{"formula": "AgO48Pb15Zr16", "sg": "R3", "xc": "r²SCAN", "conventional cell volume (hexagonal axes) [Å³]": 3444, "number of atoms in the cell": 240}
{"formula": "C", "sg": "Fd-3m", "xc": "rev-vdW-DF2", "conventional cell volume (8 atoms) [Å³]": 45.44}
{"formula": "CaP2Si", "sg": "P41212", "xc": "HSEsol", "conventional cell volume (Z = 16) [Å³]": 1323}
{"formula": "Cl2H4MnO2", "sg": "C2/m", "xc": "PBEsol", "remark": "not the ground state", "conventional cell volume (18 atoms) [Å³]": 231.0, "volume per atom [Å³]": 12.84}